Computed values

r2SCAN run on Sr2PdCuP2 [P-6m2, hexagonal] (remark: metallic, and in good metals electrons carry most of the heat) finished: bulk over shear modulus = 1.74, longitudinal sound speed = 5.06 km/s, transverse sound speed = 2.88 km/s, mean sound speed = 3.21 km/s, Debye temperature = 344 K, minimum lattice thermal conductivity = 0.78 W/(m K)